DFT-r2SCAN gives Ag4CaGe2 (space group Cmmm, orthorhombic) an E_hull of 42 meV/atom, an energy of cohesion of 3.24 eV per atom, a total DOS at the Fermi energy of 0.31 per eV per atom, a Sommerfeld constant without mass enhancement of 5.04 mJ/(mol K²) and a density of 7.49 g/cm³.
PBEsol+DMFT predicts that the Nb2O2F3(0 0 1) surface (space group C2/c, monoclinic) (t_film = 8.1 Å) has an electronic specific-heat coefficient γ of 22.435 mJ/(mol K²).
DFT-r2SCAN gives Ta2Fe5AlB2 (space group P4/mbm) an E_hull of 138 meV/atom, an energy of cohesion of 5.82 eV per atom, a total DOS at the Fermi energy of 0.34 per eV per atom, a Sommerfeld constant without mass enhancement of 8.1 mJ/(mol K²), a density of 10.66 g/cm³ and a SOC-corrected formation energy of -0.302 eV per atom.
r2SCAN+rVV10 gives Nb4AlTe4 (space group Pbam, orthorhombic) an E_hull of 0.0 meV/atom, an energy of cohesion of 5.08 eV per atom, a total DOS at the Fermi energy of 0.70 per eV per atom, a Sommerfeld constant without mass enhancement of 14.76 mJ/(mol K²), a density of 6.36 g/cm³ and a SOC-corrected formation energy of -0.541 eV per atom.